formula & space group & method & result \\
\hline
half-Heusler MgNaP & F$\bar{4}$3m, no. 216 & AM05 & calculated band gap 1.52 eV \\
ordered Mg$_{0.5}$Hg$_{0.5}$F$_{2}$ & P4/mmm, no. 123 & r2SCAN & volume 12.1 Å³ per atom \\